Simulation summary

| formula | symmetry | method | mean Ti-site bond distance (CN = 4) [Å] |
|---|---|---|---|
| W2TiS5Te | Cm | HSE06+D3 | 2.381 |